Simulation summary

r2SCAN predicts that CuSn (#62) has a worst-axis resistivity scaling figure of merit ρ_0 × λ of 15.3 ×10⁻¹⁶ Ω m². r2SCAN gives Co2Ni5 (C2/c) a principal component of the electric field gradient at the cobalt site of -0.59 ×10²¹ V/m², a Co quadrupolar asymmetry parameter η_Q of 0.51, a magnitude of C_Q(Co) of 5.96 MHz and a highest nuclear quadrupole resonance frequency of cobalt of 1.24 MHz. r2SCAN gives Hf₂Fe₃Al (#194) (remark: metallic, and in good metals electrons carry most of the heat) a B/G of 1.59, a P-wave velocity V_P of 5.07 km/s, a shear wave velocity of 2.96 km/s, an average sound velocity of 3.29 km/s, a θ_D of 399 K and a minimum lattice contribution to the thermal conductivity of 1.0 W/mK. r2SCAN with HSE06 band edges gives the CdTe (001)–Ti₃Sb interface (remark: this method failed its lab check) an n-type barrier height of 0.30 eV and a p-type barrier height of 0.95 eV. r2SCAN gives BaMgAu2 (R-3m) a minimum magnesium–gold bond distance d_min of 2.79 angstrom and a minimum barium–gold bond distance d_min of 3.40 angstrom. r2SCAN+rVV10 gives Na₃Sr₂PaSe₆ (#12) an energy above the ground-state hull of 0.0 meV atom⁻¹, an atomization energy per atom of 4.34 eV per atom, a ρ_calc of 4.79 g/cc and a heat of formation with spin-orbit effects included of -1.821 eV per atom. Meep, on r2SCAN with the gap of HSE06 predicts that Na₂SnS₃ (#12) has a wire grid polarizer contrast ratio at 193 nm of 30.5 dB and a wire-grid polarizer transmittance at 193 nm of 26 %. r2SCAN shifted to the HSE06 gap gives Ba3Nb6Si4O26 (P-62m) a direct absorption onset at α = 1 μm⁻¹ of 4.24 eV, a calculated blueshift of the absorption onset from the bandgap of 0.36 eV, a direct absorption onset at α = 10 μm⁻¹ of 4.63 eV, a direct contribution to the absorption coefficient at 589 nm of 0.00 per μm and an ideal solar cell efficiency for a 0.5 μm thick absorber with direct absorption only of 0.0 %. r2SCAN gives Zn2Ga3Al (P21/m) a Bader volume averaged over Zn sites of 17.0 Å3, a Bader volume averaged over Ga sites of 20.4 Å3 and a Bader volume averaged over Al sites of 13.0 Å3. r2SCAN predicts that Br as an interstitial at the interface of Ge on Si0.25Ge0.75(001) (1.59×10¹⁴ per cm²) (remark: the alloy is an ordered stand-in) has an energy difference, bulk interstitial in Si₀.₂₅Ge₀.₇₅ minus principal interface site of 0.14 eV, an energy at an interstitial site in the interface with respect to the main interfacial site of 0.00 eV and an interstitial energy in the germanium interior with respect to the main interface site of 1.70 eV. r2SCAN+rVV10 predicts that C19H14O3 (P-1) has a ΔH_f of -0.14 eV per atom. r2SCAN shifted to the HSE06 gap predicts that LiBa₅GaN₃F₅ (#62) has a calculated blueshift of the absorption onset from the bandgap of 0.25 eV, a direct absorption onset at α = 10 μm⁻¹ of 2.82 eV, a direct contribution to the absorption coefficient at 589 nm of 0.00 per μm and an ideal solar cell efficiency for a 0.5 μm thick absorber with direct absorption only of 11.2 %. r2SCAN predicts that CsBeUN3 (P21/m) has an electron occupation of the 2p subshell per nitrogen atom of 3.9 and an occupied N 2p band center relative to the valence band maximum of -2.03 eV. r2SCAN predicts that Hf5Ru4Zn (P4/mmm) has a shear modulus G of 98.8 GPa, a modulus of elasticity of 252 GPa, a Poisson's ratio (μ) of 0.27, a ρ_calc of 13.3 g/cc, a bulk modulus (K) of 186 GPa and a universal anisotropic index of 0.12. rev-vdW-DF2 predicts that MnPb3O8 (R-3m) has a magnetic moment of 0.25 μB per atom. r2SCAN+rVV10 gives the 193Ir nuclear gamma resonance (NGR) spectrum of Sr₃CaIr (#15) a mean isomer shift δ with respect to metallic iridium of 2.80 mm/s.